First-principles data

V2CGe [R3m]
functional: SevenNet-0 (machine-learned potential)
G_Hill: 45.33 GPa
isotropic Young's modulus in the Voigt–Reuss–Hill (VRH) scheme: 125.7 GPa
energy relative to the P63/mmc phase: 10.27 meV atom⁻¹
ν_H: 0.387
polycrystalline P-wave velocity: 6.163 km s⁻¹
v_t (polycrystal): 2.648 km s⁻¹

ordered BeMgSe1.5S0.5 [Cm]
functional: PET-MAD-S 1.6+D3(BJ) (machine-learned potential)
G_Hill: 31.38 GPa
isotropic Young's modulus in the Voigt–Reuss–Hill (VRH) scheme: 81.01 GPa
ν_H: 0.291
polycrystalline P-wave velocity: 5.552 km s⁻¹
v_t (polycrystal): 3.015 km s⁻¹
Θ_D (elastic): 367.9 K

potassium manganese selenide (K2MnSe2) [Ibam]
functional: PET-OMat-S (machine-learned potential)
remark: not the ground state
G_Hill: 9.55 GPa
isotropic Young's modulus in the Voigt–Reuss–Hill (VRH) scheme: 24.83 GPa
ν_H: 0.300
polycrystalline P-wave velocity: 3.282 km s⁻¹
v_t (polycrystal): 1.755 km s⁻¹
Θ_D (elastic): 185.4 K

indium platinum silicide (InPt2Si2) [C2/m]
functional: PET-OMAD-S (machine-learned potential)
G_Hill: 49.06 GPa
isotropic Young's modulus in the Voigt–Reuss–Hill (VRH) scheme: 132.2 GPa
ν_H: 0.347
polycrystalline P-wave velocity: 4.364 km s⁻¹
v_t (polycrystal): 2.112 km s⁻¹
Θ_D (elastic): 275.1 K